- AgZnSbO4 (space group I-4): r2SCAN meta-GGA unit cell volume 226.7 Å³, number of atoms in the cell 14, volume per atom 16.19 Å³
- LiNaO2 (space group P4/mmm): DFT (PBE) cell volume (4 atoms) 46.33 Å³
- TaNbWMo (space group I4/mmm): OFR2 cell volume 264.0 Å³, number of atoms in the cell 16
- CaBiBrCl (space group R-3m): r2SCAN+rVV10 unit cell volume (hexagonal axes) 786.7 Å³, number of formula units Z 6
- AlIr (space group R-3m): DFT (PBE) unit-cell volume (hexagonal axes) 86.44 Å³, number of atoms in the cell 6
- Ba2V2Te2O11 (space group P21/m): vdW-DF-cx volume of the conventional unit cell (Z = 2) 541.6 Å³
- FeGa2Se4 (space group I-42m): HSE06 hybrid DFT unit cell volume (Z = 2) 346.2 Å³
- Fe2Co3Si3 (space group Amm2): PET-OMat-S (machine-learned potential) unit cell volume 171.9 Å³, number of formula units Z 2, volume per atom 10.74 Å³
- SiGe (space group Pm): optB86b-vdW conventional cell volume 175.3 Å³, number of atoms in the cell 8
- LuBiO4 (space group I-4m2): r2SCAN+rVV10 unit-cell volume 187.7 Å³, number of atoms in the cell 12, volume per atom 15.64 Å³
- In3Al3As2Sb4 (space group P3m1): N12-SX cell volume V 358.8 Å³, number of atoms in the cell 12, volume per atom 29.90 Å³
- cubic perovskite cesium cadmium tribromide: AM05 volume of the conventional unit cell (5 atoms) 172.2 Å³
- GaAlSb2 (space group P3m1): DFT (PBE) unit-cell volume 359.6 Å³, number of formula units Z 3
- TiNb2VN4 (space group Pmm2): rVV10 cell volume (8 atoms) 82.60 Å³
- C6H14N4O4Se2 (space group P-1): SevenNet-l3i5+D3(BJ) (machine-learned potential) (remark: doubtful: it relaxed to a cell whose proportions differ from the given one's by over 8%) cell volume V 317.7 Å³, number of formula units Z 1, volume per atom 10.59 Å³
- beta-tungsten monoboride: HSE06 hybrid DFT volume of the conventional unit cell (Z = 4) 82.21 Å³
- YMoN2 (space group Pnma): r2SCAN meta-GGA cell volume V 192.0 Å³, number of formula units Z 4
- dimanganese antimonide (space group P4/nmm): SevenNet-l3i5 (machine-learned potential) (remark: not the ground state) cell volume (Z = 2) 99.80 Å³, volume per atom 16.63 Å³
- YCoH6 (space group R-3m): HSE06 hybrid DFT conventional cell volume (hexagonal axes) 175.4 Å³, number of atoms in the cell 24, volume per atom 7.309 Å³
- BaAs2P (space group C2/m): r2SCAN meta-GGA conventional cell volume 431.2 Å³, number of atoms in the cell 16
- Co3GaAl2 (space group P4/mmm): MACE-MPA-0 (machine-learned potential) unit cell volume (Z = 1) 70.21 Å³
- TiTaC2 (space group P4/mmm): r2SCAN meta-GGA unit cell volume (4 atoms) 42.62 Å³
- LaScSe2 (space group R3m): DFT (PBEsol) unit cell volume (hexagonal axes) 280.9 Å³, number of atoms in the cell 12
- AgNCl (space group Fddd): r2SCAN+rVV10 cell volume (Z = 16) 1113 Å³
- LaNi2Ge2 (space group I4/mmm): r2SCAN meta-GGA conventional cell volume 173.1 Å³, number of formula units Z 2
- Ba2Au3P3 (space group Immm): DFT (PBEsol) volume of the unit cell 702.9 Å³, number of formula units Z 4
- magnesium carbodiimide (space group R-3m): N12 unit cell volume (hexagonal axes, Z = 3) 126.9 Å³
- CaPtSn2Si (space group I4mm): LDA+U unit cell volume (10 atoms) 217.7 Å³
- SnSi7 (space group P3m1): r2SCAN meta-GGA unit cell volume (8 atoms) 174.1 Å³
- Ba3TaP3O (space group Pnma): r2SCAN+rVV10 volume of the unit cell (32 atoms) 960.3 Å³
- K3NaSn3Se8 (space group P4/nbm): rev-vdW-DF2 unit-cell volume (Z = 2) 908.7 Å³
- Ti6CuRu2Zn3 (space group Cmmm): r2SCAN meta-GGA conventional cell volume 355.6 Å³, number of atoms in the cell 24, volume per atom 14.82 Å³